First-principles data

We ran r2SCAN on La2Pd3Si (space group Pmm2) and found that its Pd–Si nearest-neighbor distance is 2.42 Å, its Pd–Pd nearest-neighbor distance is 2.71 Å and its La–Pd nearest-neighbor distance is 3.10 Å.
We ran vdW-DF-cx on CrAlSe3 (space group Cmc21) (remark: doubtful: it includes the strain energy of another functional's geometry) and found that its ΔE_f is -0.67 eV per atom.